Calculated properties

| compound | space group | functional | remark | result |
|---|---|---|---|---|
| SiP2O7 | P63/m | r2SCAN | has imaginary modes | frequency of the most unstable phonon mode -36 1/cm; high-frequency edge of the phonon DOS 1297 1/cm; highest zone-centre LO frequency 1292 1/cm |
| layered perovskite O4RuSr2 | - | r2SCAN | has imaginary modes | frequency of the most unstable phonon mode -124 1/cm |
| Ba3Hf2Se7 | I4/mmm | r2SCAN+rVV10 | has imaginary modes | frequency of the most unstable phonon mode -47 1/cm; high-frequency edge of the phonon DOS 282 1/cm; highest zone-centre LO frequency 276 1/cm |
| BaMnO6Ru | P312 | r2SCAN+U | has imaginary modes | frequency of the most unstable phonon mode -43 1/cm |
| Mo2O8Zr | P-3m1 | r2SCAN+rVV10 | has imaginary modes | frequency of the most unstable phonon mode -15 1/cm; high-frequency edge of the phonon DOS 1021 1/cm |
| La2N2Se2Zr | I4/mmm | r2SCAN | has imaginary modes | frequency of the most unstable phonon mode -182 1/cm; high-frequency edge of the phonon DOS 803 1/cm; highest zone-centre LO frequency 616 1/cm |
| Ce3Ni6Si2 | Im-3m | r2SCAN | has imaginary modes | frequency of the most unstable phonon mode -21 1/cm; high-frequency edge of the phonon DOS 329 1/cm |
| BaYAuTe2Se | Cmcm | r2SCAN+rVV10 | has imaginary modes | frequency of the most unstable phonon mode -24 1/cm; high-frequency edge of the phonon DOS 190 1/cm; highest zone-centre LO frequency 190 1/cm |